Computed values

KLa2CuTeS3 (R3m) | DFT-r2SCAN | unit-cell volume (hexagonal axes, 24 atoms): 672.0 Å³
Sr2CN2F2 (P-3m1, #164) | WC | unit cell volume (Z = 1): 115.9 Å³
In2RhIr (Fm-3m, #225) | DFT-PBEsol | unit cell volume: 262.4 Å³ | number of formula units Z: 4
Bi2Ba4P (C2/m, #12) | r2SCAN+rVV10 | unit cell volume (14 atoms): 560.7 Å³ | volume per atom: 40.05 Å³
NbHfTe4 (P-3m1, #164) | r2SCAN+rVV10 | cell volume (12 atoms): 345.4 Å³
ordered Si0.5Sn0.5 (P63/mmc, #194) | PET-MAD-S 1.6 (machine-learned potential) | unit cell volume (4 atoms): 91.78 Å³ | volume per atom: 22.94 Å³
CdSiBi2 (I-42d, #122) | DFT-r2SCAN | unit cell volume (Z = 4): 538.2 Å³
Mn8CN (Fm-3m, #225) | DFT-r2SCAN | unit cell volume (Z = 4): 515.3 Å³
ZnGdSi (P-6m2, #187) | MACE-MPA-0 (machine-learned potential) | volume of the unit cell (3 atoms): 60.18 Å³ | volume per atom: 20.06 Å³
Zr2FeMnO5N (P31m, #157) | r2SCAN+U | cell volume V (30 atoms): 357.0 Å³
ordered LaIn0.5Ga1.5Al2 (Amm2, #38) | DFT-HSE06 | unit cell volume (20 atoms): 427.6 Å³
L10 PtNi (P4/mmm, #123) | DFT-r2SCAN | unit-cell volume: 26.24 Å³ | number of formula units Z: 1
AuCu4MgZn3 (Fmm2) | DFT-r2SCAN | unit cell volume: 488.9 Å³ | number of formula units Z: 4
CuSbAs2 (I-42d, #122) | r2SCAN+rVV10 | unit-cell volume: 381.9 Å³ | number of atoms in the cell: 16
Cu2YO4 (I41/a, #88) | SevenNet-l3i5 (machine-learned potential) | volume of the conventional unit cell: 313.5 Å³ | number of formula units Z: 4 | volume per atom: 11.20 Å³
AgBaBr6 (R-3m, #166) | PET-MAD-S 1.6 (machine-learned potential) | cell volume (hexagonal axes, Z = 3): 759.3 Å³
CuPrBaTe3 (Cmcm, #63) | r2SCAN+rVV10 | cell volume (Z = 4): 780.5 Å³
sodium sulfhydrate (NaHS) (Cmcm, #63) | DFT-HSE06 | unit-cell volume (Z = 4): 205.8 Å³ | volume per atom: 17.15 Å³
SnV3O8 (P2) | DFT-HSE06 | volume of the unit cell: 122.0 Å³ | number of formula units Z: 1
Ge3Si5C5Sn3 (R3m, #160) | PET-OMat-S (machine-learned potential) | cell volume (hexagonal axes): 798.1 Å³ | number of formula units Z: 3
V3Ru2 (P4/mmm) | r2SCAN+rVV10 | cell volume V (Z = 2): 131.5 Å³
AlIrMo6 (Pm-3, #200) | PET-MAD-S 1.6 (machine-learned potential) | unit cell volume: 121.7 Å³ | number of atoms in the cell: 8
FeW2B2 (Immm, #71) | DFT-PBE | unit cell volume: 103.8 Å³ | number of formula units Z: 2
Ni2Pt2Al3Si5 (Fmm2) | DFT-r2SCAN | cell volume V (48 atoms): 708.9 Å³
Fe3As2 (C2/m, #12) | DFT-r2SCAN | cell volume V (Z = 4): 275.4 Å³
Zr2SnSrO6 (R3, #146) | DFT-PBEsol | unit cell volume (hexagonal axes, 30 atoms): 461.4 Å³
LuGaO3 (P63/mmc, #194) | DFT-PBEsol | unit cell volume: 128.5 Å³ | number of atoms in the cell: 10
MgIn2H8 (P-3m1) | DFT (LDA) | volume of the conventional unit cell (11 atoms): 147.6 Å³
Hf4AlN3 (P-6m2, #187) | DFT-r2SCAN | cell volume V: 109.6 Å³ | number of formula units Z: 1 | volume per atom: 13.70 Å³
IrTa3Si4 (Pm, #6) | DFT-r2SCAN | unit-cell volume (Z = 1): 120.8 Å³
CsCl-type iron rhodium | DFT-r2SCAN | unit cell volume (2 atoms): 26.80 Å³
ordered PbSe0.5Te0.5 (R-3m, #166) | DFT (LDA) | unit-cell volume (hexagonal axes): 707.1 Å³ | number of atoms in the cell: 24